First-principles data

Formula	Symmetry	Theory	Unit cell volume [Å³]	Number of formula units Z
Mn3FeGeAs	Pmm2	r²SCAN	88.80	1